We ran DFT-r2SCAN on GaSiP3 (space group Pnma) and found that its unit cell volume (Z = 4) is 365.0 Å³. We ran r2SCAN+rVV10 on ScTeBr (space group Pmmn) and found that its unit cell volume (Z = 2) is 181.7 Å³ and its volume per atom is 30.29 Å³. When Au3In2Sn (space group R32) is calculated with TM (remark: doubtful: it relaxed to a cell whose proportions differ from the given one's by over 8%), the unit cell volume (hexagonal axes) is 388.3 Å³, the number of formula units Z is 3 and the volume per atom is 21.57 Å³. We ran SCAN on 2H-Ag and found that its unit cell volume is 34.28 Å³ and its number of atoms in the cell is 2.